{"compound": "Ti5TaRu6", "space_group": "Immm", "method": "GGA-PBEsol", "conventional cell volume [Å³]": 344.7, "number of atoms in the cell": 24}
{"compound": "CdHg4S4Se", "space_group": "Imm2", "method": "optPBE-vdW", "conventional cell volume [Å³]": 559.3, "number of atoms in the cell": 20, "volume per atom [Å³]": 27.96}